GdIr2 (space group Fd-3m), (111) surface, ending in half a plane of Gd over Ir and, on the other side, ending in half a plane of Gd over 3 Ir
functional: r2SCAN
mean surface energy: 2.08 J/m²
mean tensile surface stress averaged over directions: 2.8 N/m

(0001)-oriented GaPtO2 surface (space group R-3m, no. 166), O-terminated, with Ga beneath and, on the other side, Pt-terminated, with O beneath
functional: r2SCAN
mean surface energy: 2.59 J/m²
mean tensile surface stress averaged over directions: 1.7 N/m

(021)-oriented GaZr6C4 surface (space group Cmcm, no. 63), Zr-terminated, with C, C and ZrGa beneath and, on the other side, Zr-terminated, with C, Zr, ZrC, Zr, Zr and ZrC beneath
functional: r2SCAN
mean surface energy: 2.84 J/m²
mean tensile surface stress averaged over directions: 0.3 N/m

(001)-oriented IrYCa2O6 surface (space group P2_1/c, no. 14), O-terminated, with 2 Ca beneath and, on the other side, terminated by 2 O, with YIr beneath
functional: r2SCAN
mean surface energy: 1.27 J/m²
mean tensile surface stress averaged over directions: -0.3 N/m

(100)-oriented CuBSe2 surface (space group C2/m, no. 12), Cu2Se2-terminated, with B beneath and, on the other side, B-terminated, with 2 Se beneath
functional: r2SCAN
mean surface energy: 0.42 J/m²
mean tensile surface stress averaged over directions: 0.8 N/m

(001)-oriented Sn2Ag2Sr surface (space group I4/mmm, no. 139), Sr-terminated, with Sn beneath and, on the other side, Sn-terminated, with 2 Ag beneath
functional: r2SCAN
mean surface energy: 0.83 J/m²
mean tensile surface stress averaged over directions: -0.4 N/m

(110)-oriented Nb5Ta surface (space group Cmmm, no. 65), Nb-terminated, with Nb, Nb and Ta beneath and, on the other side, Nb-terminated, with Nb and Ta beneath
functional: r2SCAN
mean surface energy: 2.50 J/m²
mean tensile surface stress averaged over directions: 1.3 N/m

Hf2Al (space group I4/mcm), (110) surface, ending in 2 Hf over Hf and, on the other side, ending in Hf over 2 Al
functional: r2SCAN
mean surface energy: 2.14 J/m²
mean tensile surface stress averaged over directions: 0.5 N/m